Simulation summary

According to rVV10, SnVS3Se in P3m1 (on the lattice of SnTaS3Se) has a lowest optical phonon at the zone centre (negative if imaginary) of -176.9 cm⁻¹. At the HSE06 level, As migration by the interstitial mechanism in WSe2 in P63/mmc (bulk 2H, charge +1, unpaired electrons: 2) (remark: r2SCAN's barrier changed by -0.17 eV from the smaller supercell to the larger, so it may not be converged in the cell's size) shows a migration barrier (within the (0 0 1) plane) of 0.25 eV. According to r²SCAN, SrNiGa2 in Cmcm has an interband ε2 (3 eV) of 11 and an interband ε2 (5 eV) of 6.0. According to r2SCAN+U, manganese tungstate in I-4m2 has a calculated band gap with spin-orbit coupling of 0.00 eV. According to PBEsol, Mg2CdZnTe4 in P-4m2 has an electron effective mass of 0.12 m_e. At the r2SCAN+rVV10 level, Ba4PdAg in C2/c shows a plasma frequency of 2.30 eV, a rms Fermi velocity of 3.44 ×10⁵ m/s, a resistivity times mean free path of 33.9 ×10⁻¹⁶ Ω m², a lowest plasma frequency of 2.19 eV, a highest plasma frequency of 2.42 eV and a resistivity times mean free path along best axis of 31.1 ×10⁻¹⁶ Ω m². According to PBEsol, AlBiO4 in Cmcm has a lowest optical phonon at the zone centre (negative if imaginary) of -132.2 cm⁻¹. According to r2SCAN+SOC, the Sc5HfN6(010) surface in C2/m (9.5 Å film) (remark: doubtful: it includes the strain energy of another functional's geometry) has a surface energy of 2.88 J/m2. According to r²SCAN, CaAlPO in Pmc21 has an electron mass (along a) of 0.15 m_e, an electron mass (along b) of 0.81 m_e and an electron mass (along c) of 0.94 m_e. At the HSE06 level, a pair made of C on the O site and Si on the Al site in sapphire (alumina) shows a net spin moment (charge +3) of 0 μB, a net spin moment (charge +2) of 1 μB, a net spin moment (charge +1) of 2 μB, a net spin moment (charge 0) of 1 μB, a net spin moment (charge -1) of 0 μB and a net spin moment (charge -3) of 0 μB. At the r2SCAN and r2SCAN+rVV10 level, La4Bi2S9 in Pnma shows a highest polar longitudinal frequency of 327 cm-1. At the r²SCAN level, Ca2Pt3CuSn4 in P-4m2 shows a mean Bader charge (Ca) of 1.46 e, a mean Bader charge (Pt) of -1.43 e, a mean Bader charge (Cu) of -0.24 e and a mean Bader charge (Sn) of 0.40 e.